triclinic FeLi₇O₅F (space group P1) | r2SCAN+U | effective mass of holes at 3° to the bc-plane normal: 4.4 mₑ | mh* (4° from b): 6.4 mₑ | hole mass 3° off the ab-plane normal: 40 mₑ
triclinic Al₃GaO₆ (space group P1̄), Al-site vacancy, site 2i at 0.32 0.08 0.68 | r2SCAN with HSE06 band edges | emission bandwidth at room temperature for electron capture by a center of charge -2: 0.75 eV
rhombohedral CdMgO₂ (space group R3m), self-localized electron | r2SCAN (remark: no self-trapped carrier was found) | polaron stabilization energy: 0.00 eV
cubic CrTi₃C (space group Pm3̄m) | r2SCAN | formation energy from the elements: -0.3 eV per atom
orthorhombic SnInBr₂Cl (space group Imm2) | r2SCAN+SOC | VB spin splitting: 5 meV | linear spin-splitting coefficient for holes: 0.19 eV Å | SOC-induced conduction-band spin splitting: 120 meV | spin-splitting parameter α of the conduction band: 0.60 eV Å
Ta11Nb4B20 (space group Immm) | r2SCAN | Fermi-level density of states g(EF) in the presence of SOC: 0.25 per eV per atom | SOC-corrected cohesive energy: 7.47 eV per atom
triclinic Sc(OH)I₂·5H₂O (space group P1̄) | r2SCAN+rVV10 | incompressibility: 17 GPa
C14H12N2NiO4 (space group P21/c) | r2SCAN+rVV10 | effective electron mass in the b direction: 34 mₑ
rhombohedral VTiO₃ (space group R3c) | Meep, on r2SCAN+U with the gap of HSE06 | wire grid polarizer contrast ratio at 248 nm: 9.9 dB | transmittance of the wire-grid polariser at a wavelength of 248 nm: 70 %
CaC18 (space group P-62m) | r2SCAN+rVV10 | principal EFG component Vzz at the Ca site: -3.57 ×10²¹ V/m² | η of the EFG at Ca: 0.00 | Ca NQCC (absolute value): 3.52 MHz | position of the highest-frequency peak in the calcium NQR spectrum: 0.755 MHz
monoclinic SnLiRbSe₂ (space group C2/m) | r2SCAN+SOC | VB spin splitting: 0.00 meV | linear spin-splitting coefficient for holes: 0.00 eV Å | SOC-induced conduction-band spin splitting: 0.00 meV | spin-splitting parameter α of the conduction band: 0.00 eV Å
trigonal Al₂TiNi (space group P3m1) | HSE06 | electronic DOS in a window of about ±0.2 eV centered on the Fermi energy: 0.453 states/eV per atom | Fermi velocity averaged over the Fermi surface: 2.584 10⁵ m/s | Hill-averaged shear modulus GH: 27.01 GPa | VRH Young's modulus: 75.25 GPa | elastic stiffness constant C11: 185.9 GPa | elastic stiffness constant C12: 85.61 GPa